DFT results

| Compound | Symmetry | Functional | Gap slope with pressure [meV/GPa] | Calculated gap slope with log volume [eV] | Calculated least direct gap slope with log volume [eV] | Hydrostatic bulk modulus [GPa] |
|---|---|---|---|---|---|---|
| beta-ruthenium tetraphosphide | P1̄ | DFT-r2SCAN | 4.8 | -0.76 | -0.72 | 157 |